DFT results

Hg₂Pt₃O₈ (C2/m); r²SCAN; total magnetic moment 0.00 μB/formula unit
trirutile ZnTa₂O₆; r²SCAN; total magnetic moment 0.00 μB/formula unit
NiY₂SiO₆ (R3̄); SCAN (remark: another spin order may be lower); total magnetic moment 2.0 μB/formula unit
K₃As₇ (P1̄); r2SCAN+rVV10; total magnetic moment 0.00 μB/formula unit
Ba₂SrFeS₆ (I4/m); r2SCAN+SOC (remark: another spin order may be lower); total magnetic moment 3.99 μB/formula unit
ScPtAl (P6̄2m); GGA-PBEsol; total magnetic moment 0.00 μB/formula unit
FeRu₂Rh (I4̄m2); r²SCAN (remark: not the ground state); total magnetic moment 2.62 μB/formula unit
NiClI (R3m); B3LYP (remark: other calculations of this phase find no net moment); total magnetic moment 2.00 μB/formula unit